DFT results

r2SCAN+rVV10 predicts that Mg₂TeSe (space group #59) has a cell volume (8 atoms) of 184.7 Å³ and a volume per atom of 23.09 Å³. PBE+U predicts that LiFe2OF5 (space group Cm) has a cell volume of 227.3 Å³ and a number of atoms in the cell of 18. DFT-r2SCAN predicts that In3S4 (space group Fd-3m) has a cell volume (56 atoms) of 1350 Å³ and a volume per atom of 24.11 Å³. MACE-MPA-0 (machine-learned potential) predicts that CaCdNb₄O₁₂ (space group #12) has a cell volume (Z = 2) of 493.9 Å³. DFT-r2SCAN predicts that Yb3AuIn3Ge2 (space group P-62m) has a cell volume (Z = 1) of 205.3 Å³. optB88-vdW gives Ga2YN3 (space group Immm) a cell volume (Z = 2) of 140.2 Å³. DFT-PBEsol gives TaCo₅Cu₂ (space group #139) (remark: doubtful: it relaxed to a cell whose proportions differ from the given one's by over 8%) a cell volume of 180.9 Å³ and a number of formula units Z of 2. DFT-PBEsol gives MnPt₂Co₃ (space group #12) a cell volume of 148.6 Å³, a number of formula units Z of 2 and a volume per atom of 12.38 Å³. DFT (LDA) predicts that MoTaW₂ (space group #123) has a cell volume (4 atoms) of 62.92 Å³. PET-OMat-S (machine-learned potential) predicts that HgMnSeTe (space group P-4m2) (remark: not the ground state) has a cell volume (8 atoms) of 247.3 Å³. RPBE predicts that rock-salt rubidium fluoride has a cell volume of 204.7 Å³ and a number of atoms in the cell of 8. B3LYP gives magnesium niobate (space group #60) a cell volume of 417.2 Å³, a number of atoms in the cell of 36 and a volume per atom of 11.59 Å³. DFT-r2SCAN gives MoCo₅ (space group #189) (remark: doubtful) a cell volume of 67.94 Å³ and a number of formula units Z of 1. DFT-HSE06 predicts that Fe₃Rh₂ (space group #123) has a cell volume (Z = 2) of 133.2 Å³. DFT (LDA) predicts that TaAgZnIn (space group #99) has a cell volume of 65.82 Å³ and a number of atoms in the cell of 4. DFT-r2SCAN predicts that HfAgGe₂ (space group #129) has a cell volume of 141.9 Å³ and a number of formula units Z of 2.